Crystal & Space group & Functional & Remark & Result \\
\hline
cubic Rb2S & - & SevenNet-0 (machine-learned potential) & - & unit cell volume (12 atoms) 481.7 Å³ \\
Ga2Sc2Te & No. 166 & r²SCAN & - & unit-cell volume (hexagonal axes) 320.4 Å³; number of formula units Z 3 \\
ZnRh4Zr2Y & No. 166 & r²SCAN & - & conventional cell volume (hexagonal axes, Z = 3) 411.3 Å³ \\
ordered Na0.5Li0.5O & No. 187 & r²SCAN & - & volume of the conventional unit cell (4 atoms) 43.61 Å³ \\
WTaCN & No. 8 & PET-OMAD-S (machine-learned potential) & - & unit cell volume 84.13 Å³; number of formula units Z 2 \\
L12 Pt3Ni & Pm-3m & HSEsol & doubtful & volume of the conventional unit cell (4 atoms) 55.89 Å³ \\
InBPAs & No. 17 & PBEsol & - & volume of the unit cell 149.9 Å³; number of formula units Z 2 \\
Ni2MgH4 & No. 139 & r²SCAN & - & unit cell volume 102.1 Å³; number of formula units Z 2; volume per atom 7.290 Å³ \\
Ag5Ge & C2/m & HSE06 & - & unit-cell volume (12 atoms) 212.0 Å³ \\
Hf3Fe6Sn2C & P-3m1 & SevenNet-l3i5 (machine-learned potential) & - & unit cell volume 180.2 Å³; number of formula units Z 1 \\
Mn23B2C4 & No. 44 & PBE & - & volume of the conventional unit cell (Z = 2) 564.3 Å³ \\
SnSiO4 & P63 & rigid-ion Morse (force field) & doubtful & cell volume V 270.4 Å³; number of atoms in the cell 12 \\